First-principles data

Crystal	Space group	Functional	Remark	Result
orthorhombic CsSrBr3	Pnma, orthorhombic	r2SCAN+rVV10	-	volume of the unit cell 796.2 Å³; number of formula units Z 4
rhombohedral Ca2SCl2	R-3m, rhombohedral	PET-OMat-S+D3(BJ) (machine-learned potential)	-	conventional cell volume (hexagonal axes, 15 atoms) 379.1 Å³
monoclinic PtNiGeSi	P21/m, monoclinic	DFT (PBE)	-	volume of the conventional unit cell (8 atoms) 117.1 Å³; volume per atom 14.64 Å³
monoclinic ZrTiS2Se2	P2/m, monoclinic	rVV10	-	unit cell volume 136.8 Å³; number of formula units Z 1; volume per atom 22.80 Å³
Ru2Co4Ag	R3m	MACE-MPA-0 (machine-learned potential)	-	volume of the conventional unit cell (hexagonal axes) 271.4 Å³; number of atoms in the cell 21; volume per atom 12.92 Å³
TaNb4N5	R-3m	SevenNet-0 (machine-learned potential)	-	cell volume V (hexagonal axes) 334.6 Å³; number of formula units Z 3
monoclinic In2S3	Cc, monoclinic	PBE+D3(BJ)	-	unit cell volume 503.9 Å³; number of atoms in the cell 20
rhombohedral Ba2PI	R-3m, rhombohedral	r2SCAN+rVV10	-	volume of the unit cell (hexagonal axes) 478.8 Å³; number of atoms in the cell 12
trigonal Cs3Pd3Tl4	P3m1, trigonal	DFT (r2SCAN)	-	unit cell volume (10 atoms) 475.0 Å³
tetragonal Ti2In5	P4/mbm, tetragonal	DFT (r2SCAN)	-	volume of the conventional unit cell 300.7 Å³; number of atoms in the cell 14
tetragonal ScInN2	P4/mmm, tetragonal	DFT (PBE)	-	unit-cell volume 49.37 Å³; number of formula units Z 1
bcc Pt	-	optB88-vdW	-	cell volume V 31.97 Å³; number of atoms in the cell 2
hexagonal Nb4ZnSnC2	P-6m2, hexagonal	DFT (r2SCAN)	-	unit cell volume (Z = 1) 121.6 Å³; volume per atom 15.20 Å³
tetragonal ordered Sc0.25In0.5Al0.25N	I4/mmm, tetragonal	DFT (PBEsol)	-	cell volume V (16 atoms) 180.4 Å³
In2Al5Sb4As3	R3m	DFT (LDA)	-	volume of the conventional unit cell (hexagonal axes) 1143 Å³; number of formula units Z 3
CsAu	Pm-3m	rev-vdW-DF2	-	cell volume V 79.44 Å³; number of formula units Z 1; volume per atom 39.72 Å³
monoclinic InGaSb4	Pm, monoclinic	r2SCAN+rVV10	-	cell volume 2242 Å³; number of formula units Z 12
Tc3Ge2As	Pnma	r2SCAN+rVV10	-	cell volume 361.4 Å³; number of atoms in the cell 24; volume per atom 15.06 Å³
orthorhombic KO8	F222, orthorhombic	DFT (r2SCAN)	-	conventional cell volume 542.8 Å³; number of atoms in the cell 36
tetragonal ordered CaAl0.5Ga0.5N	I-4m2, tetragonal	DFT (PBEsol)	-	unit cell volume (48 atoms) 750.5 Å³
B2 YCu	-	DFT (PBEsol)	-	unit cell volume 39.97 Å³; number of atoms in the cell 2
LaRuPtSi2	P4/nmm	vdW-DF2	-	cell volume 195.4 Å³; number of formula units Z 2; volume per atom 19.54 Å³
orthorhombic ordered AlAs0.25P0.75	Pmm2, orthorhombic	DFT (r2SCAN)	-	cell volume (8 atoms) 168.9 Å³
tetragonal Sr2TiMnO6	P4/mmm, tetragonal	DFT (LDA)	not the ground state	unit cell volume 110.2 Å³; number of atoms in the cell 10